EAM (force field) predicts that 4H-Au (P63/mmc) has a cell volume V of 68.03 Å³ and a number of atoms in the cell of 4.